ilmenite-type TlSbO₃, n-type carriers by r²SCAN+SOC => maximum PF/τ at 300 K 12 ×10¹⁰ W/(m K² s), maximum PF/τ at 600 K 29 ×10¹⁰ W/(m K² s), maximum PF/τ at 900 K 51 ×10¹⁰ W/(m K² s)
TiAl(101) on Sr2TiO4(001) (K2NiF4 structure) by r²SCAN+rVV10 (remark: this method failed a lab check: a work of adhesion's change between two substrates) => ideal work of separation 1.49 J m⁻², effective work of adhesion min(W_sep, 2γ_metal) 1.49 J m⁻², Young's contact angle 106 degrees
GaAl₃PAs₃ [Amm2, No. 38], (001) plane strained biaxially by +3% by M05-2X => computed minimum direct energy gap 3.716 eV
K₂SrCeSe₄ [P2/m, No. 10] by r²SCAN+rVV10 => specific heat at constant volume at 298 K 0.311 J/(g K)
K3VO2(SO4)2 [P21] by r2SCAN meta-GGA => highest polar LO phonon frequency 1295 cm-1
BaYAlS4 [P21/m] by r²SCAN+rVV10 (remark: elastically unstable) => elastic stiffness C44 19.6 GPa, elastic stiffness C55 32.3 GPa, elastic stiffness C66 -21.4 GPa, elastic stiffness C15 -20.1 GPa, elastic stiffness C25 -0.3 GPa, elastic stiffness C35 2.1 GPa
tetragonal Heusler Rh₂FeSn by r2SCAN meta-GGA => ratio of absorption cross-section to particle volume for a small sphere suspended in water at wavelengths of 400 to 700 nm 12 μm²/μm³, ratio of absorption cross-section to particle volume for a small sphere suspended in water at wavelengths of 700 to 1350 nm 5.4 μm²/μm³
benzene chromium tricarbonyl [P2₁/m, No. 11], Cl substituting for O (Cl_O), crystallographic site 4f, (x, y, z) = (0.43, 0.06, 0.28) by DD-RSH-CAM => (0/+) donor level above the valence band 2.49 eV, (0/+) donor level below the conduction band 3.42 eV, (-/0) acceptor level above the valence band 4.91 eV, (-/0) acceptor level below the conduction band 1.00 eV
Sr₅AgIn₄ [P4/mmm, No. 123] by r2SCAN meta-GGA => nearest-neighbour bond length d(Sr–Ag) 3.44 Å, nearest-neighbour bond length d(Sr–In) 3.49 Å
SrNiSiN [P4/nmm, No. 129] by r2SCAN meta-GGA => volumetric mass density 5.053 g/cm^3, average nearest-neighbor distance 2.076 Å, a 3.768 Å, lattice parameter c 8.723 Å, average distance from the Si site to its first coordination shell 1.689 Å
Rb2Hg3Cl8 [C2/m] by HSE06 hybrid DFT => computed electronic band gap 4.15 eV
Fr2KScI6 [Fm-3m] by DFT (PBEsol) => G_Hill 4.01 GPa, modulus of elasticity (Hill average) 10.88 GPa, C11 29.95 GPa, C12 4.13 GPa, C44 1.32 GPa
Ca₃VBr₈ [R3̄m, No. 166] by HSE06 hybrid DFT => highest V on-site moment magnitude within atom-centered spheres 2.63 μ_B
Sr₂Zr₇O₁₆ [R3̄, No. 148] by r2SCAN meta-GGA => E(VB) − E(VB−1) 0.13 eV
RbLuS₂ [R3̄m, No. 166] by r²SCAN+rVV10 => average electron effective mass 0.50 mₑ
Fe₃Ga₂ [R3̄m, No. 166] by r²SCAN+DMFT at 600 K with a fixed double counting, paramagnetic => computed paramagnetic-phase band gap from dynamical mean-field theory 0.0 eV, largest instantaneous local magnetic moment along one axis from DMFT 2.17 μ_B, max. long-lived local moment mz (DMFT, PM phase) 1.40 μ_B
cubic magnesium nitride, neutral N vacancy (V_N), 8a site (0, 0, 0), N-rich conditions by r2SCAN meta-GGA => E_form 3.86 eV
Nb₆Ru₅Ir [Cm, No. 8] by r2SCAN meta-GGA => computed band gap with SOC 0.00 eV
C₁₂H₁₆O₂ [P1̄, No. 2] by r²SCAN+rVV10 => E(VB) − E(VB−1) 0.01 eV
ZnGaF6 [R-3] by r2SCAN meta-GGA => average Bader volume per Zn atom 7.4 Å³, average Bader volume per Ga atom 6.4 Å³, average Bader volume per F atom 13.2 Å³
ordered SrS₀.₇₅Se₀.₂₅ [Pm3̄m, No. 221] by DFT (PBEsol) => lowest zone-center optical phonon frequency (negative if imaginary) 75.62 cm-1, average high-frequency dielectric constant 4.986, long-wavelength index of refraction (isotropic average) 2.233, optical birefringence (extraordinary minus ordinary) 0.000
Ac₄AuI₅ [C2/m, No. 12] by r²SCAN+rVV10 => cell volume per atom 42.4 Å³ per atom
P4O7S [P-1] by HSE06 hybrid DFT => computed min. direct gap 5.31 eV, computed band gap with SOC 5.16 eV
NaBa2ReO6 [Fm-3m], holes by HSE06+SOC => maximum PF/τ at 300 K 35 ×10¹⁰ W/(m K² s), maximum PF/τ at 600 K 53 ×10¹⁰ W/(m K² s), maximum PF/τ at 900 K 56 ×10¹⁰ W/(m K² s)
Sr₂AlOsO₆ [Fm3̄m, No. 225] by r2SCAN meta-GGA => formation energy per atom -2.63 eV atom⁻¹
Ca₃P₆O₆N₈ [P3̄, No. 147], hole transport by r²SCAN+SOC => Seebeck coefficient S at T = 900 K and doping concentration 1e+18 cm⁻³ 713 μV K⁻¹, Seebeck coefficient S at T = 900 K and doping concentration 1e+19 cm⁻³ 515 μV K⁻¹, Seebeck coefficient S at T = 900 K and doping concentration 1e+20 cm⁻³ 316 μV K⁻¹, Seebeck coefficient S at T = 900 K and doping concentration 1e+21 cm⁻³ 121 μV K⁻¹
ZnSiAsP [I2₁2₁2₁, No. 24] by r²SCAN's bands fitted to HSE06's (with spin-orbit coupling) => HSE06+SOC band gap of the bands used 1.81 eV
sinoite (disilicon dinitride oxide) by PBE+D3 => formation energy per atom -1.67 eV atom⁻¹ [measured: formation enthalpy -887.5 kJ/mol, or -1.84 eV/atom (sinoite, 298.15 K)]
YHfNi [P4/nmm] by r2SCAN meta-GGA => average Bader volume per Y atom 18.9 Å³, average Bader volume per Hf atom 17.5 Å³, average Bader volume per Ni atom 28.0 Å³
Lu3S2 [R-3m] by PET-OMat-S (machine-learned potential) => bulk modulus K 79 GPa
FrAmTe₄ [P4/nbm, No. 125] by r²SCAN+rVV10 => cell volume per atom 38.5 Å³ per atom
α-CrPO4-type SrCo₂Fe(PO₄)₃ by r²SCAN+U => elastic stiffness C44 48.0 GPa, elastic stiffness C55 62.6 GPa, elastic stiffness C66 52.6 GPa